Simulation summary

PET-MAD-S 1.6 (machine-learned potential) gives GePb₃S₃Se (space group #160) a unit cell volume (hexagonal axes, Z = 3) of 615.9 Å³.
GGA-PBE predicts that Al₁₃Mn₂Nb₃ (space group #65) has a unit cell volume of 553.0 Å³ and a number of atoms in the cell of 36.
r²SCAN gives Ga4AlN4Sb (space group R3m) a unit cell volume (hexagonal axes) of 430.0 Å³ and a number of formula units Z of 3.
Stillinger-Weber (force field) gives Cd₃S₂Se₂Zn (space group #8) a unit cell volume of 398.6 Å³ and a number of formula units Z of 2.
MACE-MPA-0 (machine-learned potential) predicts that BaHfO₈Sb₂ (space group #12) has a unit cell volume of 436.9 Å³ and a number of atoms in the cell of 24.
GGA-PBEsol gives RhSn (space group #221) a unit cell volume of 33.45 Å³ and a number of formula units Z of 1.
HSE06+D3 predicts that C3H3BrN2O3 (space group P21/m) has a unit cell volume of 294.2 Å³ and a number of formula units Z of 2.
r²SCAN gives GaMn₆Rh₅ (space group #65) a unit cell volume (Z = 2) of 330.7 Å³.
PET-OMAD-S (machine-learned potential) predicts that KNiO₃Y (space group #44) has a unit cell volume of 152.2 Å³ and a number of atoms in the cell of 12.
CHGNet 0.3.0 (machine-learned potential) predicts that Mn3OF5 (space group P-1) (remark: not the ground state) has a unit cell volume (18 atoms) of 231.9 Å³.
GGA-PBEsol predicts that Li₃O₄Re (space group #44) has a unit cell volume (16 atoms) of 187.8 Å³ and a volume per atom of 11.74 Å³.
MACE-MPA-0 (machine-learned potential) predicts that GeO₆SiTi (space group #3) has a unit cell volume (Z = 1) of 152.7 Å³.
PET-OMAD-S (machine-learned potential) predicts that C₂SiTa (space group #156) has a unit cell volume (Z = 2) of 97.44 Å³.
MACE-MPA-0 (machine-learned potential) predicts that HgMg₃O₄ (space group #115) has a unit cell volume of 108.2 Å³ and a number of formula units Z of 1.
r²SCAN gives NbFe2 (space group Fd-3m) a unit cell volume (24 atoms) of 327.8 Å³.
PET-MAD-S 1.6 (machine-learned potential) predicts that cubic CdF₃Rb (space group #221) has a unit cell volume (5 atoms) of 85.63 Å³.
HISS predicts that SrGa2Se2Te2 (space group Cccm) has a unit cell volume of 852.3 Å³, a number of formula units Z of 4 and a volume per atom of 30.44 Å³.
LDA+U predicts that NbO₅Ta (space group #107) has a unit cell volume of 257.7 Å³ and a number of formula units Z of 2.
r²SCAN predicts that AgAu₂Mg₃Pt₂ (space group #166) has a unit cell volume (hexagonal axes, Z = 6) of 806.9 Å³ and a volume per atom of 16.81 Å³.
r²SCAN gives Al₇N₈Y (space group #8) a unit cell volume of 361.0 Å³, a number of atoms in the cell of 32 and a volume per atom of 11.28 Å³.
SevenNet-0 (machine-learned potential) gives AsCe₂O₂ (space group #139) a unit cell volume (Z = 2) of 188.4 Å³ and a volume per atom of 18.84 Å³.
PET-OMAD-S (machine-learned potential) predicts that B₃Ga₅Ta₂W₄ (space group #5) has a unit cell volume of 382.4 Å³ and a number of formula units Z of 2.
rev-vdW-DF2 predicts that ZrHfNbN3 (space group P3m1) has a unit cell volume of 68.94 Å³, a number of formula units Z of 1 and a volume per atom of 11.49 Å³.
PET-OMAD-S (machine-learned potential) gives Ge₁₀SiSn (space group #6) a unit cell volume (12 atoms) of 281.2 Å³.